Calculated properties

Task: estimate the r2SCAN+rVV10 result for Au(001) on a N-terminated MoN(11−20) substrate.
Answer: work of separation 0.99 J/m², work of adhesion Wad (at most 2γ_metal) 0.99 J/m², contact angle (CA) 107 degrees and interfacial distance 1.44 Å

Task: estimate the r2SCAN with HSE06 band edges result for interstitial Sc in Sc6MoO12 (R-3) (in the growth that favours it most) (remark: further charges may be stable).
Answer: formation energy E_f of the defect with charge +3 for a Fermi level at the top of the valence band -5.30 eV and formation energy E_f of the defect with charge +2 for a Fermi level at the top of the valence band -2.30 eV